First-principles data

| Formula | Symmetry | System | Method | Core-level binding energy shift due to initial-state effects [eV] |
|---|---|---|---|---|
| LaV3O9 | P21/m | La 3d core level, reference: fcc lanthanum, in space group 225 | r2SCAN meta-GGA | -2.87 |